CaCo2AsP in I4mm, #107; r²SCAN; magnetization 0.23 T; degree of spin polarisation at the Fermi energy 21 %
Fe2Pd8Pt in C2/m, #12; r²SCAN; magnetization 0.71 T; degree of spin polarisation at the Fermi energy -55 %
MnRh5Se8 in F-43m, #216; r²SCAN; magnetization 0.082 T